Calculated properties

At the r²SCAN+rVV10 level, phenakite-type Li₂BeF₄ shows a minimum optical phonon frequency at q = 0 of 65 cm^-1 and a max. Gamma-point phonon frequency (incl. LO/TO splitting) of 925 cm^-1.

At the DFT-r2SCAN level, LaPt2Sn2 in P4/nmm shows a volumetric mass density of 11.19 g/cc, an energy relative to the most stable decomposition products of 15 meV per atom, a cohesive energy of 5.34 eV per atom and a total density of states (TDOS) at E_F of 0.53 per eV per atom.

According to DFT-r2SCAN, Ba₄SnTeS₄ in P2₁/m, No. 11 has a cell volume per atom of 33.1 Å3/atom.

At the DFT-r2SCAN level, double perovskite Sr₂CuIrO₆ shows a saturation magnetisation μ_0M_s of 0.00 T and an energy advantage of parallel spin alignment over the best alternative arrangement of -23 meV per magnetic atom.